DFT results

At the DFT-r2SCAN level, lithium hexafluoroplatinate(IV) [P4_2/mnm, tetragonal] shows an electrons per atom (filled shells, Pt 5d) of 7.4, a band centre from the valence band top (filled shells, Pt 5d) of -3.12 eV, an electrons per atom (filled shells, F 2p) of 5.6 and a band centre from the valence band top (filled shells, F 2p) of -3.45 eV. According to DFT-r2SCAN, SrMnOS [Pnma, orthorhombic] has a mean spins with what they induce (Mn) of 5 μB. According to DFT-r2SCAN, ZnGaF5 [P-1] has a density of 4.83 g/cm³, an energy above competing phases of 33 meV/atom and a cohesive energy of 3.98 eV/atom. According to DFT-r2SCAN, LiSi2B [P42/nmc] (at 600 K) has a cubic forces at classical thermal displacements percent of harmonic of 22, a four phonon percent of heat carrying phonons scattering of 10 and a tunnelling percent of conductivity of 12. At the DFT-r2SCAN level, Mo3Fe2N [P4132] shows a nearest neighbours (Mo–N) of 2.10 Å and a nearest neighbours (Fe–Fe) of 2.48 Å. According to r2SCAN+rVV10, C10H11BrO3 [Cc, monoclinic] has a bulk over shear modulus of 2.24, a longitudinal sound speed of 3.38 km/s, a transverse sound speed of 1.79 km/s, a mean sound speed of 2.00 km/s, a Debye temperature of 283 K and a minimum lattice thermal conductivity of 0.87 W/(m K). According to r2SCAN+U, Sr2FeSnO6 [P4/mmm, tetragonal] has a reflectance (450 nm) of 21 %, a reflectance (550 nm) of 15 %, a reflectance (633 nm) of 18 % and a reflectance (650 nm) of 17 %. According to r2SCAN+rVV10, GdSb(100) (Fm-3m)/MoTe2(001) (P2_1/m) has a work of separation of 0.42 J/m², a shortest distance across of 3.25 Å and a contact potential of -0.63 eV. At the r2SCAN+rVV10 level, Rb6H2I3Br [C2/m, monoclinic] shows an electrons per atom (filled shells, Br 4p) of 5.8 and a band centre from the valence band top (filled shells, Br 4p) of -2.18 eV. At the HSE06+BSE level, SiN2 [Pa-3] shows a binding energy of the lowest direct exciton of 0.344 eV and a refractive index at 589 nm with excitons of 2.321. According to DFT-r2SCAN, Rb2AuGaH6 [Cm, monoclinic] has a mean electron mass of 1.10 electron masses. At the r2SCAN+U level, GeV2O6 [P-1, triclinic] (T = 600 K) shows a lattice thermal conductivity of 6.6 W/(m K), an isotopically pure lattice thermal conductivity of 6.6 W/(m K), a lattice thermal conductivity in 100 nm grains of 5.3 W/(m K), a lattice thermal diffusivity of 1.8 mm²/s, an isochoric heat capacity of 3.64 MJ/(m³ K) and a heat capacity weighted anharmonic linewidth percent of frequency of 4.4.